{"formula": "L12 Cu3Ag", "sg": "Pm-3m", "case": "(111) surface plane, slab thickness = 6.4 Å", "xc": "LDA (VWN)", "remark": "doubtful: the k-mesh, or the interpolation on it, may be too coarse", "density of states within about 0.2 eV of the Fermi level [states/eV per atom]": 0.573}
{"formula": "bismuth tungstate (Bi2WO6)", "sg": "Cmc21", "case": "electrons", "xc": "HSE06+SOC", "Seebeck coefficient at 900 K (doping 1e+18 per cm³) [μV/K]": -643, "Seebeck coefficient at 900 K (doping 1e+19 per cm³) [μV/K]": -445, "Seebeck coefficient at 900 K (doping 1e+20 per cm³) [μV/K]": -249, "Seebeck coefficient at 900 K (doping 1e+21 per cm³) [μV/K]": -86}